First-principles data

Within r²SCAN, without spin-orbit coupling, at 300 K, IrSiS in P21/c is found to have an electron effective mass for density of states calculations of 2.52 m0 and a hole density-of-states effective mass of 1.07 m0.

Within mBEEF, wurtzite BeSe (biaxial ε∥ = +1.5%, (11-20) plane) is found to have a computed smallest valence-to-conduction band gap at the same k-point of 4.666 eV. In experiments on unstrained BeSe (zincblende, F-43m), the smallest direct gap is 5.5 eV (direct gap at zone centre).

CsAcW2O7 in #123 was studied in r²SCAN+U, where its ΔE_hull equals 28 meV atom⁻¹ and its D_calc equals 8.07 g cm⁻³.

Within r2SCAN, RhSbS in #31 is found to have a bulk modulus of 127 GPa.

A neutral vacant germanium site (site 3 of 3) in La2Pt3InGe4 in #115 (supercell size: 30 atoms) was studied in r²SCAN+D3(BJ)-ATM+SOC, where its density of states N(E) averaged over approximately EF ± 0.4 eV equals 0.380 states/eV per atom.

LiH2PO2 in #12 was studied in r²SCAN+rVV10, where its absolute value of the nuclear quadrupole coupling constant of hydrogen equals 0.111 MHz, its highest H NQR frequency equals 0.083 MHz, its EFG tensor eigenvalue Vzz for P equals 0.68 ×10²¹ V/m² and its P quadrupolar asymmetry parameter ηQ equals 0.23.

Vacancy-mediated germanium diffusion on the carbon sublattice in diamond-cubic C (doubly negative) was studied in CCSD(T) embedded in RPA+ (remark: HSE06's own value at that k-point differs by 0.53 eV from that with the cell's usual sampling, so the defect's levels disperse or its state differs; this method missed its lab check), where its three-dimensional diffusion barrier equals 8.44 eV.

Within r²SCAN+U, SrCa2VF8 in P2/m is found to have a me* (4° from [001]) of 0.57 m0, a me*[010] of 0.58 m0 and an effective electron mass at 4° to the a* axis of 0.65 m0.

Within r²SCAN+rVV10, SeO2(201) in #19 is found to have a surface energy of 0.30 J m-2.

Within r2SCAN, CaAl2 in Imma is found to have an average QTAIM charge of Ca of 1.31 e and an average QTAIM charge of Al of -0.66 e.

RbMgCrF6 in #149 was studied in PBEsol, where its elastic constant C44 equals 14.14 GPa, its largest local magnetic moment (spin contribution) equals 2.507 μB, its ν_VRH equals 0.306, its longitudinal wave velocity of the polycrystalline aggregate equals 4.352 km/s, its transverse sound velocity vt of the polycrystalline aggregate equals 2.303 km/s and its elastic-constant Debye temperature TD equals 304.3 K.

Ca2Ni7 in #166 was studied in r2SCAN, where its DOS at the Fermi level equals 0.71 per eV per atom.

Within HSE06, Gd3InO6 in #36 is found to have a computed bandgap energy of 4.01 eV.

Within r²SCAN+U, gillespite-type SrCrSi4O10 is found to have a ⟨μ_spin(Cr)⟩ including induced moments of 4 μB.

UCo3B2 in #191 was studied in r2SCAN, where its C11 equals 430 GPa, its C12 equals 124 GPa, its C13 equals 170 GPa, its C33 equals 379 GPa and its C44 equals 136 GPa.

Within r2SCAN, YHfCo2 in P4/mmm is found to have a DOS at the Fermi level of 0.42 per eV per atom.

Within r²SCAN+U, BaCu(SeO3)2 in #14 is found to have a ΔE_hull of 0.0 meV atom⁻¹ and a D_calc of 4.82 g cm⁻³.

Within r2SCAN, the Nb3Ga2/InAs (001) metal-semiconductor junction is found to have a specific interfacial energy of 0.57 J m-2.

NiMnV2O7 in C2 was studied in r²SCAN+U, where its bulk-to-shear modulus ratio equals 3.54, its vl equals 6.31 km/s, its shear wave velocity equals 2.86 km/s, its mean sound speed equals 3.22 km/s, its Debye temperature equals 417 K and its minimum lattice contribution to the thermal conductivity equals 1.3 W/mK.

Within r²SCAN+rVV10 with HSE06 band edges, interstitial H in Zn2Sn2As3P in C2 is found to have a (+/-) transition level above the valence band of 0.85 eV and a (+/-) transition level below the conduction band of 0.12 eV.

Within r²SCAN+U, Rb2Pu(BO3)2 in #166 is found to have a site-projected magnetic moment of Pu of 3.58 μB.

Ca5PtAu4 in P4/mmm was studied in r2SCAN, where its CIE L* equals 78, its a* value equals 1, its CIELAB b* equals 3 and its colour coordinate C* (CIELAB) equals 3.

Within r2SCAN, CuSe in #186 is found to have a bare Drude plasma energy of 4.95 eV, a lowest principal unscreened plasma frequency of 4.76 eV, an energy of the lowest-lying plasmon of 2.43 eV, a width of the transparent region above the plasmon frequency of 0.01 eV, a −Re(ε)/Im(ε) at a wavelength of 633 nm of 4.1 and an αs (opaque sample) of 34 %.

Within r2SCAN, Fe6CoRh in P4/mmm is found to have an absorption cross section per particle volume (C_abs/V) for a small sphere immersed in water, 400 to 700 nm of 14 μm²/μm³ and an absorption cross section per particle volume (C_abs/V) for a small sphere immersed in water, 700 to 1350 nm of 4.9 μm²/μm³.